First-principles data

According to GFN1-xTB (tight binding), orthorhombic Al4P3N (space group Amm2) has a cell volume of 309.7 Å³, a number of atoms in the cell of 16 and a volume per atom of 19.36 Å³.
At the r2SCAN level, rhombohedral GeTe shows a cell volume (hexagonal axes, 6 atoms) of 167.4 Å³.